Calculated properties

F6HgKTl (P312) by DFT (r2SCAN) -> conventional cell volume (9 atoms) 167.8 Å³
Bi16HfO56Sn15 (R-3) by DFT (r2SCAN) -> unit-cell volume (hexagonal axes) 3664 Å³, number of formula units Z 3, volume per atom 13.88 Å³
B9HgRb2Se9 (P-1) by DFT (r2SCAN) -> volume of the conventional unit cell 1029 Å³, number of formula units Z 2
GeO7Sb2 (C2/c) by r²SCAN+rVV10 -> unit cell volume (Z = 8) 860.8 Å³